Q: What does r2SCAN meta-GGA give for trigonal AgAl2 (P-3m1)?
A: The spectral width of the indefinite-permittivity range is 0.00 eV and the average imaginary part of the interband relative permittivity (800–2500 nm) is 54.

Q: What does r2SCAN meta-GGA give for tetragonal Sc2Zr2SbAs (I4mm)?
A: The imaginary dielectric function ε_2 (interband only) at 0.5 eV is 63, the imaginary dielectric function ε_2 (interband only) at 0.75 eV is 48, the imaginary dielectric function ε_2 (interband only) at 1 eV is 25, the imaginary dielectric function ε_2 (interband only) at 1.25 eV is 20, the imaginary dielectric function ε_2 (interband only) at 1.5 eV is 18 and the imaginary dielectric function ε_2 (interband only) at 2 eV is 15.

Q: What does WC give for orthorhombic VRuFePt (Pmmm) (remark: doubtful)?
A: The magnetic moment is 0.45 μ_B/atom.

Q: What does r2SCAN meta-GGA give for orthorhombic KAgPu2S4 (Cmcm)?
A: The a-axis electron effective mass is 2.5 m_e and the m_e* along c is 16 m_e.

Q: What does r2SCAN meta-GGA give for MgIrAl (P-62m)?
A: The avg. Bader charge (Mg) is 1.61 e, the avg. Bader charge (Ir) is -3.48 e and the avg. Bader charge (Al) is 1.87 e.

Task: estimate the PBEsol+SOC result for a neutral Mg vacancy (site 1 of 4) in Mg7NiO8 (P4/mmm) (32-atom cell) (remark: doubtful).
Answer: net magnetic moment of the simulation cell (spin only) 0.486 Bohr magnetons, largest local spin magnetic moment μ_spin 0.200 Bohr magnetons and maximum absolute local orbital moment 0.032 Bohr magnetons

Q: What does r2SCAN meta-GGA give for tetragonal MgPd4Ag4 (I4/mmm) (+1.5% biaxial strain in the (110) plane)?
A: The unit-cell parameter a is 8.381 angstrom, the c is 4.152 angstrom, the D_calc is 10.04 g/cm^3, the average distance from each atom to its closest neighbor is 2.785 angstrom, the minimum distance from Ag to its nearest neighbors is 2.784 angstrom and the distance from silver to the furthest atom in its first coordination sphere is 2.901 angstrom.

Task: estimate the r2SCAN meta-GGA result for FeAsTe (P21/c).
Answer: calculated E_g 0.93 eV

Q: What does HSE06+D3(BJ) give for a neutral O interstitial in WMo2VS8 (P-6m2) (36-atom cell, from the pure elements) (remark: doubtful: it includes the strain energy of another functional's geometry)?
A: The ΔE_f is 1.06 eV.

Q: What does r2SCAN meta-GGA give for a (221)-oriented orthorhombic CoAl6 surface (Cmcm) (no spin)?
A: The surface formation energy is 1.04 J m⁻².

Task: estimate the MACE-MPA-0 (machine-learned potential) result for rhombohedral Ga3AlPAs3 (R3m).
Answer: lowest ω_opt(Γ) (< 0 if imaginary) 51.36 cm⁻¹

Q: What does r2SCAN+rVV10 with HSE06 band edges give for Fddd TiSi2(010)/P4/nmm PbClF(001) (remark: this method failed a lab check: a barrier's change between two metals on one substrate)?
A: The φ_Bp is 3.84 eV.

Task: estimate the HSE06 hybrid DFT result for trigonal HgGaI (P3m1).
Answer: calculated E_g (with SOC) 0.00 eV

Task: estimate the r2SCAN+rVV10 result for tetragonal TiTaMo (I4mm).
Answer: D_calc 10.85 g/cm^3, formation energy ΔE_cp relative to the most competing phases 69 meV per atom, crystal binding energy relative to isolated atoms 6.48 eV per atom and density of states at the Fermi level 1.35 per eV per atom

Q: What does r2SCAN meta-GGA give for γ-Ag2WO4 (Fd-3m)?
A: The conduction-band effective mass is 0.62 m_e.

Task: estimate the HSE06+D3(BJ) result for monoclinic Ti2AsPSe8 (C2/m) (-1.2% biaxial strain in the (001) plane).
Answer: calculated E_g 0.00 eV

Q: What does HSE06 hybrid DFT give for monoclinic NaMgMnCl6 (C2/c)?
A: The highest Mn on-site moment magnitude within atom-centered spheres is 3.77 Bohr magnetons.

Task: estimate the HSE06 hybrid DFT result for epsilon-Fe (+3.6% shear strain between [11-20] and [1-100]).
Answer: calculated E_g 0.00 eV
In experiments on unstrained Fe (Im-3m), the band gap is 0 eV (a metal, no gap).

Task: estimate the r2SCAN+U+rVV10 result for rhombohedral MnBr2 (R-3m).
Answer: energy above hull (E_hull) 0.0 meV per atom and D_calc 4.41 g/cm^3
Experiment gives MnBr2 (hexagonal, P-3m1) a density of 4.39 g/cm³.

Q: What does HSE06 hybrid DFT give for triclinic C4H7ONICl (P-1)?
A: The calculated E_g is 3.88 eV.

Task: estimate the r2SCAN meta-GGA result for monoclinic Cu2GaS3 (Cc).
Answer: D_calc 4.46 g/cm^3, formation energy ΔE_cp relative to the most competing phases -4 meV per atom, crystal binding energy relative to isolated atoms 3.83 eV per atom and density of states at the Fermi level 0.50 per eV per atom

Q: What does r2SCAN meta-GGA give for trigonal Ba2SrSi6O12N2 (P-3)?
A: The atomic volume is 13.5 Å^3/atom.

Task: estimate the r2SCAN meta-GGA result for monoclinic Mg17PdGa11 (Cm).
Answer: NN Pd–Ga separation 2.57 angstrom, nearest-neighbour Ga–Ga distance 2.62 angstrom, NN Mg–Pd separation 2.77 angstrom, NN Mg–Ga separation 2.80 angstrom and nearest-neighbour Mg–Mg distance 2.98 angstrom

Q: What does r2SCAN meta-GGA give for Sc6Ru5Ge (Immm)?
A: The principal EFG component V_zz at the Ge site is 2.03 ×10²¹ V/m², the Ge quadrupolar asymmetry parameter η_Q is 0.40, the Ge quadrupolar coupling constant C_Q (absolute value) is 9.61 MHz and the max. NQR freq. (Ge) is 1.58 MHz.